Li4Au2PbGe [P-4m2] by r2SCAN → E_form -0.47 eV atom⁻¹